| compound | space group | case | functional | lowest Γ-point phonon frequency excluding acoustic modes (imaginary reported as negative) [cm⁻¹] |
|---|---|---|---|---|
| MgO8S2Sr | R-3, rhombohedral | (0001) biaxial strain, ε∥ = +3%, ε⊥ = 0 | r²SCAN | 69.24 |